Task: estimate the DFT (r2SCAN) result for Ir₂La₅ (C2/c).
Answer: unit cell volume 857.6 Å³ and number of formula units Z 4

Q: What does DFT (r2SCAN) give for Ga₂Hf₂N (P6₃/mmc)?
A: The unit cell volume (Z = 2) is 165.5 Å³.

Q: What does DFT (r2SCAN) give for W4Cr3 (I4/mmm)?
A: The cell volume V (14 atoms) is 201.0 Å³.

Q: What does DFT (r2SCAN) give for Fe₄WNb (P3̄m1)?
A: The conventional cell volume (Z = 2) is 159.7 Å³.